DFT results

r²SCAN run on cubic Ru2AlSb (Fm-3m) finished: partial DOS of Ru 4d states at EF per eV and Ru atom = 0.11, partial DOS of Al 3p states at EF per eV and Al atom = 0.032, partial DOS of Sb 5s states at EF per eV and Sb atom = 0.039, partial DOS of Sb 5p states at EF per eV and Sb atom = 0.028
r²SCAN run on NiGaAl4 (I41/amd) finished: partial DOS of Ni 3d states at EF per eV and Ni atom = 0.10, partial DOS of Ga 4s states at EF per eV and Ga atom = 0.020, partial DOS of Ga 4p states at EF per eV and Ga atom = 0.28, partial DOS of Al 3p states at EF per eV and Al atom = 0.19